Ag(BF4)F in P4/n by r2SCAN meta-GGA => unit cell volume 176.8 Å³, number of formula units Z 2, volume per atom 12.63 Å³
Se8 Sn1 Ti4 in P-3m1, no. 164 by r²SCAN+rVV10 => cell volume 316.6 Å³, number of atoms in the cell 13, volume per atom 24.35 Å³